Calculated properties

We ran r2SCAN with HSE06 band edges on a S_P center in AlSiP (space group P3m1) (growth environment in which the defect forms most readily, lattice site 1b (1/3, 2/3, 0.09)) and found that its energy of defect formation with the Fermi level at the gap centre is 0.10 eV.
When p-type carriers in In₂CaP₂ (space group R3̄m) is calculated with HSE06 with spin–orbit coupling, the (PF/τ)_max (300 K) is 4.0 ×10¹⁰ W/(m K² s), the (PF/τ)_max (600 K) is 10 ×10¹⁰ W/(m K² s) and the (PF/τ)_max (900 K) is 17 ×10¹⁰ W/(m K² s).
When RbLaSeTe (space group R3m) is calculated with PET-OMAD-S (machine-learned potential), the enthalpy of formation is -1.5 eV per atom.
When the (011) CuTi₄O₂ surface (space group Cmcm) is calculated with r²SCAN, the γ_surf is 2.0 J/m2.
We ran r²SCAN on Cu₄Nd₃Ge₄ (space group Immm) and found that its plasma frequency is 3.04 eV, its Fermi velocity vF (rms) is 5.67 ×10⁵ m/s, its resistivity–mean free path product (ρλ) is 31.7 ×10⁻¹⁶ Ω m², its min. plasma freq. is 2.48 eV, its maximum plasma energy ħω_p is 3.72 eV and its product of bulk resistivity and mean free path (ρ0λ) along the optimal axis is 22.2 ×10⁻¹⁶ Ω m².
We ran r²SCAN on Ca₅MgFe₄C₁₂O₃₆ (space group P1̄) and found that its modulus of rigidity is 27 GPa and its E is 70 GPa.
We ran r2SCAN+U on TiCrGaO₆ (space group P4₂nm) and found that its 4s orbital population per Ga atom (occupied states) is 0.5, its occupied Ga 4s band center relative to the valence band maximum is -6.55 eV, its 4p orbital population per Ga atom (occupied states) is 0.7, its occupied Ga 4p band center relative to the valence band maximum is -4.68 eV, its 3d orbital population per Cr atom (occupied states) is 3.9 and its occupied Cr 3d band center relative to the valence band maximum is -4.00 eV.
When Y3CrAl3Sn2 (space group P-62m) is calculated with r²SCAN, the nearest-neighbour Cr–Al distance is 2.74 angstrom, the nearest-neighbour Al–Sn distance is 2.89 angstrom and the nearest-neighbour Y–Cr distance is 2.90 angstrom.
When VAu₂CuTe₄ (space group P4̄2m) is calculated with HSE06 with spin-orbit coupling, the bandgap calculated using HSE06 with SOC is 0.68 eV and the E_inv (HSE06, negative for inverted bands) is 1.06 eV.
We ran r²SCAN on AuPt₄Ca₅ (space group P4/mmm) and found that its product of resistivity and electron mean free path along the least favourable axis is 29.1 ×10⁻¹⁶ Ω m².
We ran r2SCAN with spin–orbit coupling on p-type carriers in Rh₂SrGe₂ (space group I4/mmm) (remark: The undoped crystal's own electrons and holes change the coefficient by 10 μV/K or more up to 10²¹ per cm³ at 300 K, up to 10²¹ at 600 K and up to 10²¹ at 900 K, and the second set's often at heavier doping and lower temperature too. Those values, of which some even have their sign reversed, hang on the overlap, and on giving electrons and holes the same relaxation time) and found that its S (900 K, doping 1e+18 cm⁻³) is -2 μV K⁻¹, its S (900 K, doping 1e+19 cm⁻³) is -2 μV K⁻¹, its S (900 K, doping 1e+20 cm⁻³) is -2 μV K⁻¹ and its S (900 K, doping 1e+21 cm⁻³) is -2 μV K⁻¹.
When Mn₂K₃O₈ (space group R3̄m) is calculated with r2SCAN+U, the solar energy absorption of an opaque layer is 84 %, the daylight transmittance of a 10 nm film is 71 % and the average interband contribution to Im(ε) in the 800–2500 nm range is 0.17.
We ran r2SCAN+rVV10 on C10H14N2O6 (space group C2) and found that its enthalpy of formation is -0.4 eV per atom.
When Y₂Te₄O₁₁ (space group C2/c) is calculated with r²SCAN, the incompressibility is 62 GPa.
We ran r²SCAN on RhO₂H (space group Pmn2₁) and found that its ΔE(VB1–VB2) is 0.00 eV.
When the (114) Fe₂TiB₄ surface (space group Immm) is calculated with r²SCAN, the γ_surf is 2.6 J/m2.